Calculated properties

LaYRhGe in Amm2 | mBEEF | unit cell volume (Z = 2): 190.6 Å³
Cu2O in Pn-3m | rigid-ion Morse (force field) | unit cell volume: 77.87 Å³ | number of formula units Z: 2 | volume per atom: 12.98 Å³
Ti4InAl in P-6m2 | r2SCAN | cell volume: 104.7 Å³ | number of formula units Z: 1 | volume per atom: 17.44 Å³
SiSn in P-3m1 | GFN1-xTB (tight binding) | unit cell volume: 105.4 Å³ | number of formula units Z: 2
PrRuSi2 in P21/m | SevenNet-0 (machine-learned potential) | conventional cell volume: 150.6 Å³ | number of atoms in the cell: 8 | volume per atom: 18.82 Å³
LaAgS2O8 in P-3m1 | WC | unit cell volume: 177.8 Å³ | number of atoms in the cell: 12
Ag2Se3Mo3O16 in C2 | SevenNet-l3i5 (machine-learned potential) | volume of the conventional unit cell (48 atoms): 727.6 Å³ | volume per atom: 15.16 Å³
KYMn2O6 in Cmmm | r2SCAN | volume of the conventional unit cell: 421.6 Å³ | number of atoms in the cell: 40 | volume per atom: 10.54 Å³
MnAu3 in I4/mmm | PBEsol | unit-cell volume: 130.4 Å³ | number of formula units Z: 2
CoAuSn8 in C222 | PW91 | unit-cell volume: 498.8 Å³ | number of atoms in the cell: 20 | volume per atom: 24.94 Å³
C8H20AuF6N4P in C2/m | SevenNet-l3i5+D3(BJ) (machine-learned potential) | unit cell volume (80 atoms): 748.3 Å³
K2WCl6 in Fm-3m | LDA | unit-cell volume: 809.0 Å³ | number of formula units Z: 4 | volume per atom: 22.47 Å³
BaPbTi2O6 in Pmm2 | MACE-MPA-0+D3(BJ) (machine-learned potential) | volume of the unit cell: 128.8 Å³ | number of formula units Z: 1
α-GaN | PBE+D3(BJ)-ATM | unit cell volume: 46.21 Å³ | number of atoms in the cell: 4
A15 Zr3Sn | LAK | conventional cell volume: 187.8 Å³ | number of formula units Z: 2 | volume per atom: 23.48 Å³
Fe9O10 in P-1 | r2SCAN+U | volume of the unit cell: 198.4 Å³ | number of formula units Z: 1